Calculated properties

DD-RSH-CAM predicts that Li replacing Zn in Ba$_{2}$ZnO$_{3}$ (C2/c) has a transition level ε(+1/-1) measured from the VBM of 1.81 eV and a transition level ε(+1/-1) measured down from the CBM of 3.99 eV.
r2SCAN+rVV10 gives ScZrGe$_{2}$ (I4$_{1}$md) a mean E$_{vac}$ for a set of vacancies of 2.03 eV.
r2SCAN+rVV10 shifted to the HSE06 gap gives C$_{16}$H$_{28}$CuN$_{2}$O$_{10}$S$_{4}$ (P-1) a principal index of refraction at λ = 589 nm with vibration direction 30° from c of 1.64, a refractive index for 589 nm light polarised at an angle of 53° to the b-axis of 1.81 and a principal refractive index at 589 nm (30° from a) of 2.05.
HSE06 gives Ti$_{2}$AlC (R3m) a volume per atom of 13.7 Å3/atom.
r²SCAN gives double perovskite Ca$_{2}$GaNbO$_{6}$ a 2p orbital population per O atom (occupied states) of 5.1 and a mean energy of the filled oxygen 2p states measured from the valence band edge of -1.72 eV.
r²SCAN gives HfVSn (P4/nmm) a magnetic moment per atom of 0.00 μ_B/atom.
HSE06 predicts that TiSn$_{2}$O$_{6}$ (P4$_{2}$/mnm) has a clamped-ion dielectric permittivity ε(∞) of 4.50, a real part of the refractive index of 2.12, an optical birefringence of 0.125, a sub-bandgap reflectance of 0.129 and an α$_{e}$ of 13.3 Å³ per formula unit.
r²SCAN predicts that Sc$_{4}$TiIn$_{3}$ (I4/mmm) has a Ti quadrupolar coupling constant C$_{Q}$ (absolute value) of 3.23 MHz and a max. NQR freq. (Ti) of 0.693 MHz.
r²SCAN predicts that La$_{4}$Rh$_{7}$As$_{6}$ (Im-3m) has a volume per atom of 18.9 Å3/atom.
r²SCAN predicts that BaAg2P4 (Fddd) has an ε$_{2}$ at 3 eV excluding the intraband (Drude) term of 12 and an ε$_{2}$ at 5 eV excluding the intraband (Drude) term of 8.9.
r2SCAN+U+SOC predicts that holes in CoAsO4 (I41md) has a thermopower S with 1e+18 carriers/cm³ at 900 K of 879 uV/K, a thermopower S with 1e+19 carriers/cm³ at 900 K of 681 uV/K, a thermopower S with 1e+20 carriers/cm³ at 900 K of 483 uV/K and a thermopower S with 1e+21 carriers/cm³ at 900 K of 286 uV/K.
r2SCAN shifted to the HSE06 gap gives Ag$_{2}$MnTi$_{2}$S$_{6}$ (P-31m) a refractive index perpendicular to the c axis at 589 nm of 3.60 and an index of refraction for c-polarized light (589 nm) of 4.08.